compound  space group  system  functional  remark  result
MgSnAsP  I212121  interstitial Li  a hydrogen-like model (on r2SCAN+rVV10's band mass)  a hydrogen-like estimate  position of the defect's donor level below E_CBM 0.02 eV; deepest defect energy level (above the VBM or below the CBM, whichever is closer) 0.02 eV
PbS (lead sulfide)  Cmcm  Ge interstitial (Ge_i)  r2SCAN+rVV10, against HSE06's band edges  -  position of the defect's donor level below E_CBM 0.19 eV; deepest defect energy level (above the VBM or below the CBM, whichever is closer) 0.73 eV
ordered Mg0.5Cd0.5S  P-4m2  P incorporated on the S sublattice (P_S)  r2SCAN, against HSE06's band edges  -  position of the defect's donor level below E_CBM 2.40 eV; deepest defect energy level (above the VBM or below the CBM, whichever is closer) 1.39 eV; dopant acceptor ionisation energy from the valence-band edge 1.39 eV
ordered Hf0.75Zr0.25O2  P-1  S interstitial (S_i)  r2SCAN, against HSE06's band edges  -  position of the defect's donor level below E_CBM 2.69 eV; EA − EV 3.13 eV; deepest defect energy level (above the VBM or below the CBM, whichever is closer) 2.69 eV
In4Sn3O12  P-1  interstitial Mg  a hydrogen-like model (on r2SCAN's band mass)  a hydrogen-like estimate  position of the defect's donor level below E_CBM 0.01 eV; deepest defect energy level (above the VBM or below the CBM, whichever is closer) 0.04 eV
GaTaO4 (gallium tantalate)  Pnc2  Ni incorporated on the Ga sublattice (Ni_Ga)  r2SCAN, against HSE06's band edges  -  position of the defect's donor level below E_CBM 3.57 eV; EA − EV 1.66 eV; deepest defect energy level (above the VBM or below the CBM, whichever is closer) 1.66 eV
ordered In0.25Ga0.75N  Cm  Ru incorporated on the Ga sublattice (Ru_Ga)  r2SCAN, against HSE06's band edges  -  position of the defect's donor level below E_CBM 0.22 eV; deepest defect energy level (above the VBM or below the CBM, whichever is closer) 0.66 eV
Ag1 Cu2 P1 S4  Pmn21  H interstitial (H_i)  r2SCAN, against HSE06's band edges  -  position of the defect's donor level below E_CBM 1.21 eV; EA − EV 1.22 eV; deepest defect energy level (above the VBM or below the CBM, whichever is closer) 1.21 eV; E_f(H_i⁺, EF = E_VBM) 0.83 eV
La2 Mg1 O2 Se2  P-4m2  As incorporated on the Se sublattice (As_Se)  r2SCAN, against HSE06's band edges  -  position of the defect's donor level below E_CBM 2.55 eV; EA − EV 1.54 eV; deepest defect energy level (above the VBM or below the CBM, whichever is closer) 1.54 eV